DFT results

formula & symmetry & system & theory & remark & result \\
\hline
triclinic SiP$_2$O$_7$ & P-1 & - & r2SCAN & - & conduction-band density-of-states effective mass 0.52 m₀; effective density of states in the conduction band at room temperature 9.4e+18 cm⁻³; CB1–CB2 separation 1.94 eV; m$_h$ 6.1 m₀; valence-band density-of-states effective mass 8.8 m₀; hole effective density of states (Nv) at room temperature 6.5e+20 cm⁻³ \\
arsenene/PtO$_2$ vdW heterojunction & - & - & r2SCAN+rVV10 & - & E$_{bind}$ 15.42 meV Å⁻²; vertical distance between the layers 3.028 Å \\
α-SnS & Pnma & - & r2SCAN & - & maximum distance from Sn to its first-shell neighbors 2.641 Å \\
Ce2U3O10 & P-1 & - & r2SCAN+U & - & resistivity × MFP, worst axis 680 ×10⁻¹⁶ Ω m²; spin polarization of the current 100 % \\
tetragonal LaZnGa$_3$ & I4mm & substitutional aluminum on the gallium site ($\mathrm{Al_{Ga}}$) (5-fold site), site fraction 1/15 & HSE06 & - & mean density of states in a window of roughly ±0.4 eV centred on E$_F$ 0.216 states/eV per atom \\
Mg$_4$Pt$_2$Ga$_3$ & - & film, in (100) orientation,, with a thickness of about 14 Å, orientation given in the ordered crystal's own axes & HSE06 & - & calculated electronic band gap 0.00 eV \\
rhombohedral NbGaO$_2$ & R-3m & - & MACE-MPA-0 (machine-learned potential) & - & polycrystalline shear modulus in the Voigt-Reuss-Hill approximation 42.58 GPa; Young's modulus (Voigt–Reuss–Hill average) 106.2 GPa; single-crystal elastic constant C11 167.1 GPa; single-crystal elastic constant C12 87.08 GPa; single-crystal elastic constant C13 5.39 GPa; single-crystal elastic constant C33 128.2 GPa \\
monoclinic Cs$_2$CaZn$_2$Se$_4$ & C2/m & - & HSE06 & - & average volume per atom 30.3 Å^3/atom \\
triclinic K$_4$UO$_5$ & P-1 & - & r2SCAN & has imaginary modes; without LO-TO splitting & maximum zone-center phonon frequency (no LO-TO splitting) 671 1/cm \\
trigonal Bi$_2$ZnO$_6$ & P-31m & - & r2SCAN & - & r.m.s. amplitude of thermal vibration of Bi along the c-axis at T = 298 K 0.089 Å; rms displacement of Bi perpendicular to c at 298 K 0.066 Å; r.m.s. amplitude of thermal vibration of Zn along the c-axis at T = 298 K 0.103 Å; rms displacement of Zn perpendicular to c at 298 K 0.096 Å; r.m.s. amplitude of thermal vibration of O along the c-axis at T = 298 K 0.089 Å; rms displacement of O perpendicular to c at 298 K 0.086 Å \\
Zr2TiVAs2 & Immm & - & r2SCAN+D3(BJ)-ATM & - & mean density of states in a window of roughly ±0.4 eV centred on E$_F$ 0.463 states/eV per atom \\
tetragonal Y$_2$Cu$_2$O$_2$SeS & P4mm & free holes & HSE06 + SOC & - & Seebeck coefficient at room temperature and a carrier concentration of 1e+18 cm⁻³ 550 μV K⁻¹; Seebeck coefficient at room temperature and a carrier concentration of 1e+19 cm⁻³ 357 μV K⁻¹; Seebeck coefficient at room temperature and a carrier concentration of 1e+20 cm⁻³ 192 μV K⁻¹; Seebeck coefficient at room temperature and a carrier concentration of 1e+21 cm⁻³ 72 μV K⁻¹ \\